First-principles data

When Cu3PdLa4 [Pmm2] is calculated with Meep, on r2SCAN, the wire-grid polarizer extinction ratio at 193 nm is 9.9 dB and the wire-grid polarizer transmittance at 193 nm is 23 %. We ran Meep, on r2SCAN on Mn10Co2S7 [P-4m2] (gap: HSE06, wavelength: 193, period: 100, width: 30, height: 150) and found that its wire-grid polarizer extinction ratio at 193 nm is 30.6 dB and its wire-grid polarizer transmittance at 193 nm is 28 %.